DFT results

formula & symmetry & theory & result \\
\hline
CdAl4P4Se & R3m & HSE06 & cell volume (hexagonal axes, Z = 3) 653.4 Å³ \\
Al3In & Pm-3m & r2SCAN & unit-cell volume 73.55 Å³; number of atoms in the cell 4 \\
GaFe$_3$O$_6$ & Pc, monoclinic & r2SCAN & unit cell volume (20 atoms) 198.4 Å³ \\
Rb2PdC2 & P-3m1 & r2SCAN & cell volume V 132.5 Å³; number of formula units Z 1; volume per atom 26.51 Å³ \\
SrAg2Al3 & P6/mmm & LAK & volume of the unit cell 125.5 Å³; number of formula units Z 1 \\
GaB3SbAs3 & Ima2 & PBEsol & cell volume V 543.0 Å³; number of formula units Z 4 \\
HfTi2Nb4 & R-3m & r2SCAN & volume of the conventional unit cell (hexagonal axes) 385.8 Å³; number of atoms in the cell 21 \\
ZrFe$_2$SrO$_6$ & R32, rhombohedral & PET-OMat-S (machine-learned potential) & volume of the conventional unit cell (hexagonal axes, Z = 3) 357.1 Å³ \\
HoB$_2$ & P6/mmm, hexagonal & revTPSS & volume of the conventional unit cell 35.04 Å³; number of atoms in the cell 3 \\
Li2O & P42/mnm & LDA & volume of the conventional unit cell 54.17 Å³; number of formula units Z 2; volume per atom 9.028 Å³ \\
α-WB & I4$_1$/amd, tetragonal & r2SCAN & conventional cell volume (Z = 8) 165.9 Å³ \\
CaGeN2 & I-42d & r2SCAN & unit cell volume (Z = 4) 210.2 Å³ \\
BiLaOSe$_2$ & P4/nmm, tetragonal & PBEsol & unit cell volume 244.7 Å³; number of atoms in the cell 10; volume per atom 24.47 Å³ \\
WMo5N3 & P3m1 & PET-MAD-S 1.6 (machine-learned potential) & unit cell volume (9 atoms) 107.3 Å³; volume per atom 11.92 Å³ \\
ZnS & P3m1 & LDA & unit cell volume (Z = 8) 299.3 Å³ \\
FeOCl·2H$_2$O & P1, triclinic & r2SCAN & unit-cell volume 95.40 Å³; number of atoms in the cell 9 \\
ZrTi3Si4 & Pmmm & PET-MAD-S 1.6 (machine-learned potential) & unit-cell volume 123.6 Å³; number of formula units Z 1 \\
Sn$_6$Te$_3$Se$_2$ & C2/m, monoclinic & PET-OMAD-S (machine-learned potential) & cell volume (Z = 2) 628.1 Å³ \\
SnSeS & Pc, monoclinic & SevenNet-l3i5+D3(BJ) (machine-learned potential) & unit cell volume (Z = 4) 333.2 Å³ \\
Ti$_3$ZrO$_8$ & I-42m, tetragonal & PET-MAD-S 1.6 (machine-learned potential) & conventional cell volume 246.8 Å³; number of formula units Z 2 \\
RhCaAs & P-6m2, hexagonal & r2SCAN & unit cell volume 62.83 Å³; number of atoms in the cell 3 \\
Hf$_3$Ge$_3$N$_4$O$_6$ & Amm2, orthorhombic & r²SCAN+rVV10 & unit-cell volume (32 atoms) 397.1 Å³ \\
CrMn$_2$SbS$_6$ & P-1, triclinic & r²SCAN+rVV10 & cell volume (Z = 2) 402.6 Å³; volume per atom 20.13 Å³ \\
Na2ScSbTe4 & P2/m & r2SCAN & unit cell volume 243.3 Å³; number of formula units Z 1 \\
anatase TiO2 & I41/amd & r2SCAN & cell volume V 137.5 Å³; number of formula units Z 4 \\
CrB-type YSi & Cmcm & r²SCAN+D3(BJ)-ATM & unit cell volume (Z = 4) 171.8 Å³ \\
B1 SrO & - & SevenNet-0 (machine-learned potential) & volume of the conventional unit cell (Z = 4) 141.3 Å³ \\
Cs$_2$PbC$_{14}$Bi$_6$ & P1, triclinic & r²SCAN+rVV10 & cell volume V (Z = 1) 530.4 Å³ \\
YLa$_5$O$_9$ & P31m, trigonal & r2SCAN & unit cell volume 239.1 Å³; number of formula units Z 1 \\
PtIr$_5$ & P4/mmm, tetragonal & r2SCAN & volume of the conventional unit cell 86.32 Å³; number of formula units Z 1; volume per atom 14.39 Å³ \\
InPtRhZr & I-4m2, tetragonal & r2SCAN & unit cell volume 138.2 Å³; number of atoms in the cell 8 \\
Al$_3$LaCaS$_7$ & P2$_1$, monoclinic & HSE06 & unit cell volume 569.0 Å³; number of formula units Z 2 \\